First-principles data

Q: What does r2SCAN meta-GGA give for the 99Ru Mössbauer effect in RuFe4Mo [F-43m]?
A: The isomer shift at Ru nuclei with respect to a metallic Ru absorber is -0.18 mm/s and the ruthenium nuclear quadrupole coupling e²Qq is 0.00 mm/s.

Task: estimate the r2SCAN meta-GGA result for the 99Ru Mössbauer effect in Ru3Th7 [P6_3mc].
Answer: isomer shift at Ru nuclei with respect to a metallic Ru absorber 0.21 mm/s, ruthenium nuclear quadrupole coupling e²Qq 0.76 mm/s, main component Vzz of the EFG tensor at Ru 9.79 ×10²¹ V/m² and asymmetry parameter η of the Ru EFG tensor 0.95

Task: estimate the r2SCAN meta-GGA result for the 99Ru Mössbauer spectrum of PtRuO4 [P21/c].
Answer: isomer shift at Ru nuclei with respect to a metallic Ru absorber -0.24 mm/s, ruthenium nuclear quadrupole coupling e²Qq 0.96 mm/s, main component Vzz of the EFG tensor at Ru 12.4 ×10²¹ V/m² and asymmetry parameter η of the Ru EFG tensor 0.58

Task: estimate the r2SCAN meta-GGA result for the 99Ru Mössbauer effect in RuCoLa6Ca2 [Fm-3m].
Answer: isomer shift at Ru nuclei with respect to a metallic Ru absorber 0.25 mm/s and ruthenium nuclear quadrupole coupling e²Qq 0.00 mm/s

Q: What does r2SCAN meta-GGA give for the 99Ru Mössbauer effect in Ga4IrRu2 [I4/mmm]?
A: The isomer shift at Ru nuclei with respect to a metallic Ru absorber is -0.60 mm/s, the ruthenium nuclear quadrupole coupling e²Qq is 0.17 mm/s, the main component Vzz of the EFG tensor at Ru is 2.16 ×10²¹ V/m² and the asymmetry parameter η of the Ru EFG tensor is 0.99.

Q: What does r2SCAN meta-GGA give for the 99Ru Mössbauer spectrum of HfMnRuPt [F-43m]?
A: The isomer shift at Ru nuclei with respect to a metallic Ru absorber is -0.36 mm/s and the ruthenium nuclear quadrupole coupling e²Qq is 0.00 mm/s.

Q: What does r2SCAN meta-GGA give for the 99Ru Mössbauer effect in Rh3RuHf4 [I4/mmm]?
A: The isomer shift at Ru nuclei with respect to a metallic Ru absorber is -0.03 mm/s, the ruthenium nuclear quadrupole coupling e²Qq is -0.01 mm/s, the main component Vzz of the EFG tensor at Ru is -0.088 ×10²¹ V/m² and the asymmetry parameter η of the Ru EFG tensor is 0.00.